Ge₅SnS₅Te (P3m1, No. 156), ε_biax = -3.6% in the (0001) plane; LDA; mean in-plane stress, positive in tension -2.151 GPa
AgCu₂In₅ (Cm, No. 8), ε_biax = -2.4% in the (001) plane; r2SCAN; mean in-plane stress, positive in tension -1.476 GPa